compound	symmetry	theory	result
orthorhombic Cr2Si (chromium silicide)	Immm	r2SCAN	volume of the conventional unit cell 152.8 Å³; number of atoms in the cell 12
trigonal Si2CGe	P3m1	PBEsol	unit cell volume 59.89 Å³; number of atoms in the cell 4; volume per atom 14.97 Å³